Simulation summary

Formula  Space group  Theory  Remark  Result
Hf2Ti3N5  I4/mmm, tetragonal  MACE-MPA-0 (machine-learned potential)  -  cell volume 211.4 Å³; number of formula units Z 2
B2 RuAl  -  DFT-PBEsol  -  cell volume (2 atoms) 26.36 Å³
AlGa2N3  Imm2  PET-MAD-S 1.6+D3(BJ) (machine-learned potential)  -  cell volume (Z = 2) 131.5 Å³
MgAl2O4  R3m, rhombohedral  DFT-r2SCAN  -  cell volume (hexagonal axes, 168 atoms) 1584 Å³; volume per atom 9.430 Å³
Fe4Cu3Pt2  Imm2, orthorhombic  EAM (force field)  doubtful: it relaxed to a cell whose proportions differ from the given one's by over 8%  cell volume 213.5 Å³; number of formula units Z 2
MnSi2  I4/mcm, tetragonal  revTPSS  -  cell volume (12 atoms) 145.9 Å³; volume per atom 12.16 Å³
YMnGe2  Pbam, orthorhombic  DFT-r2SCAN  -  cell volume 913.0 Å³; number of formula units Z 12; volume per atom 19.02 Å³
BaGe3Te2Se2  Pm  DFT-PBEsol  -  cell volume (Z = 1) 220.9 Å³
SnS  Pnma  CHGNet 0.3.0 (machine-learned potential)  doubtful: it relaxed to a cell whose proportions differ from the given one's by over 8%  cell volume 206.0 Å³; number of atoms in the cell 8
zinc-blende SnGe  -  DFT-PBEsol  -  cell volume (8 atoms) 228.4 Å³
Ir4BeAl3  Im-3m  DFT-PBEsol  -  cell volume (Z = 2) 204.0 Å³
MgZn3Se4  I-42m  DFT-HSE06  -  cell volume (16 atoms) 383.0 Å³; volume per atom 23.94 Å³
HoCr2Al20  Fd-3m, cubic  DFT-r2SCAN  -  cell volume 2946 Å³; number of atoms in the cell 184
Hf3ZrO8  Amm2, orthorhombic  PET-OMAD-S (machine-learned potential)  -  cell volume 262.1 Å³; number of formula units Z 2
CaScGa  P4/nmm  vdW-DF3-opt2  -  cell volume 152.0 Å³; number of formula units Z 2
LiCu2VSe2S2  P2, monoclinic  DFT-PBEsol  -  cell volume 174.7 Å³; number of atoms in the cell 8
KY(C2O4)2·4H2O  I41/a, tetragonal  r²SCAN+rVV10  -  cell volume 1134 Å³; number of atoms in the cell 104
cubic GaV4S8  -  DFT-r2SCAN  -  cell volume (Z = 4) 913.6 Å³
NaIn2ClBr2  I4/mmm  DFT-HSE06  -  cell volume (Z = 2) 411.8 Å³
InGa2As3  P3m1, trigonal  PET-MAD-S 1.6 (machine-learned potential)  -  cell volume (6 atoms) 148.2 Å³
Ba7YbCu16O16  I-42m, tetragonal  r²SCANh  -  cell volume (Z = 2) 1280 Å³; volume per atom 16.00 Å³
N2IBrCl2  P-1, triclinic  HSE06+D3(BJ)  -  cell volume 353.7 Å³; number of atoms in the cell 12; volume per atom 29.47 Å³
CdIn2O4  R3m, rhombohedral  DFT-HSE06  -  cell volume (hexagonal axes, Z = 24) 2326 Å³
AgZn2InS4  I-4, tetragonal  DFT-HSE06  -  cell volume (Z = 2) 354.6 Å³